{"formula": "Ba2Hg2Zn", "sg": "Immm", "xc": "r²SCAN+rVV10, for the best-conducting or the mean polarisation", "energy of the lowest plasmon for the best-conducting or the mean polarisation [eV]": 6.85}
{"formula": "LiTi2TaS6", "sg": "P-3m1", "xc": "r²SCAN+rVV10, for the best-conducting or the mean polarisation", "energy of the lowest plasmon for the best-conducting or the mean polarisation [eV]": 1.01}
{"formula": "Sn2Sb3Te2", "sg": "R-3m", "xc": "r²SCAN, for the best-conducting or the mean polarisation", "energy of the lowest plasmon for the best-conducting or the mean polarisation [eV]": 15.71}
{"formula": "TaO2", "sg": "I41/amd", "xc": "r²SCAN, for the best-conducting or the mean polarisation", "energy of the lowest plasmon for the best-conducting or the mean polarisation [eV]": 2.88}
{"formula": "LiGe", "sg": "P4/mmm", "xc": "r²SCAN, for the best-conducting or the mean polarisation", "energy of the lowest plasmon for the best-conducting or the mean polarisation [eV]": 15.24}
{"formula": "KNa2Li2Bi4", "sg": "P4/mmm", "xc": "r²SCAN+rVV10, for the best-conducting or the mean polarisation", "energy of the lowest plasmon for the best-conducting or the mean polarisation [eV]": 10.69}
{"formula": "NbMo2Al", "sg": "P4_2/mmc", "xc": "r²SCAN, for the best-conducting or the mean polarisation", "energy of the lowest plasmon for the best-conducting or the mean polarisation [eV]": 21.13}
{"formula": "LiIn3", "sg": "I4/mmm", "xc": "r²SCAN, for the best-conducting or the mean polarisation", "energy of the lowest plasmon for the best-conducting or the mean polarisation [eV]": 11.38}